First-principles data

Task: estimate the r2SCAN+U result for Na2VSO4F3 (#2).
Answer: B/G 2.11, speed of longitudinal sound waves 5.32 km s⁻¹, sound velocity vT (shear mode) 2.87 km s⁻¹, Debye sound velocity vD 3.20 km s⁻¹, Debye temperature (ΘD) 411 K and minimum lattice thermal conductivity 1.1 W/(m K)

Q: What does DFT (r2SCAN) give for Au2AgMg (#119) (remark: metallic, and in good metals electrons carry most of the heat)?
A: The B/G is 3.39, the speed of longitudinal sound waves is 3.54 km s⁻¹, the sound velocity vT (shear mode) is 1.63 km s⁻¹, the Debye sound velocity vD is 1.84 km s⁻¹, the Debye temperature (ΘD) is 211 K and the minimum lattice thermal conductivity is 0.57 W/(m K).

Q: What does r2SCAN+U give for ZnMo2O4 (Fd-3m)?
A: The B/G is 4.05, the speed of longitudinal sound waves is 5.96 km s⁻¹, the sound velocity vT (shear mode) is 2.57 km s⁻¹, the Debye sound velocity vD is 2.90 km s⁻¹, the Debye temperature (ΘD) is 378 K and the minimum lattice thermal conductivity is 1.2 W/(m K).

Q: What does DFT (r2SCAN) give for Ba2YOsO6 (Fm-3m)?
A: The B/G is 1.81, the speed of longitudinal sound waves is 6.02 km s⁻¹, the sound velocity vT (shear mode) is 3.40 km s⁻¹, the Debye sound velocity vD is 3.78 km s⁻¹, the Debye temperature (ΘD) is 459 K and the minimum lattice thermal conductivity is 1.2 W/(m K).

Q: What does r2SCAN+rVV10 give for TiSe5 (Cmcm) (remark: metallic, and in good metals electrons carry most of the heat)?
A: The B/G is 1.99, the speed of longitudinal sound waves is 3.27 km s⁻¹, the sound velocity vT (shear mode) is 1.79 km s⁻¹, the Debye sound velocity vD is 2.00 km s⁻¹, the Debye temperature (ΘD) is 205 K and the minimum lattice thermal conductivity is 0.45 W/(m K).

Task: estimate the r2SCAN+rVV10 result for Pb3O4BF (#57).
Answer: B/G 2.79, speed of longitudinal sound waves 2.83 km s⁻¹, sound velocity vT (shear mode) 1.40 km s⁻¹, Debye sound velocity vD 1.57 km s⁻¹, Debye temperature (ΘD) 184 K and minimum lattice thermal conductivity 0.49 W/(m K)

Q: What does r2SCAN+rVV10 give for CdMgGe2As4 (#82)?
A: The B/G is 2.10, the speed of longitudinal sound waves is 4.57 km s⁻¹, the sound velocity vT (shear mode) is 2.47 km s⁻¹, the Debye sound velocity vD is 2.75 km s⁻¹, the Debye temperature (ΘD) is 282 K and the minimum lattice thermal conductivity is 0.62 W/(m K).

Task: estimate the DFT (r2SCAN) result for Y2NS (R-3m) (remark: metallic, and in good metals electrons carry most of the heat).
Answer: B/G 1.49, speed of longitudinal sound waves 6.74 km s⁻¹, sound velocity vT (shear mode) 4.01 km s⁻¹, Debye sound velocity vD 4.44 km s⁻¹, Debye temperature (ΘD) 507 K and minimum lattice thermal conductivity 1.2 W/(m K)